LaZrPt$_{2}$Ge$_{2}$ in P$\bar{3}$m1 was studied in r2SCAN meta-GGA, where its unit-cell volume equals 121.2 Å³ and its number of atoms in the cell equals 6.
Within r2SCAN+rVV10, VSnAs2 in C2/m is found to have a unit-cell volume (Z = 24) of 1805 Å³ and a volume per atom of 18.80 Å³.
Pt$_{3}$Pd in Cmmm was studied in PET-OMat-S (machine-learned potential), where its unit-cell volume (Z = 2) equals 124.0 Å³.
lead selenite in P2$_{1}$/c was studied in r2SCAN meta-GGA, where its unit-cell volume equals 642.4 Å³ and its number of atoms in the cell equals 40.
PbSi$_{5}$N$_{8}$ in I$\bar{4}$ was studied in GFN1-xTB (tight binding), where its unit-cell volume equals 317.8 Å³ and its number of atoms in the cell equals 28.
Within SCAN, Sn2PbSi5 in P-42m is found to have a unit-cell volume of 203.8 Å³ and a number of atoms in the cell of 8.
Within DFT (PBEsol), SrAg$_{2}$Bi$_{2}$ in P4/nmm is found to have a unit-cell volume of 274.3 Å³ and a number of formula units Z of 2.
Within r2SCAN meta-GGA, Ac$_{2}$MgNi$_{2}$ in P4/mbm is found to have a unit-cell volume (Z = 2) of 249.9 Å³ and a volume per atom of 24.99 Å³.
Within AM05, YZnPO in P4/nmm is found to have a unit-cell volume (Z = 2) of 127.1 Å³ and a volume per atom of 15.89 Å³.
Within r2SCAN+rVV10, Li$_{2}$PdF$_{4}$ in P2$_{1}$/c is found to have a unit-cell volume (14 atoms) of 149.0 Å³.
Within r2SCAN meta-GGA, ScPtSi3 in P2/m is found to have a unit-cell volume of 168.5 Å³ and a number of formula units Z of 2.
LiTi$_{2}$Ga in Fm$\bar{3}$m was studied in r2SCAN meta-GGA, where its unit-cell volume (16 atoms) equals 251.8 Å³ and its volume per atom equals 15.74 Å³.
Within r2SCANh, LaLu$_{3}$O$_{6}$ in R3 is found to have a unit-cell volume (hexagonal axes) of 430.5 Å³ and a number of formula units Z of 3.
Within DFT (PBEsol), Ca2Pt3Sn in R-3m is found to have a unit-cell volume (hexagonal axes, Z = 3) of 351.4 Å³ and a volume per atom of 19.52 Å³.
Ca2YCu2Si2Se in R-3m was studied in r2SCAN meta-GGA, where its unit-cell volume (hexagonal axes) equals 502.8 Å³ and its number of atoms in the cell equals 24.
Within SevenNet-l3i5 (machine-learned potential), K4PbI6 in Pbam is found to have a unit-cell volume of 981.6 Å³ and a number of atoms in the cell of 22.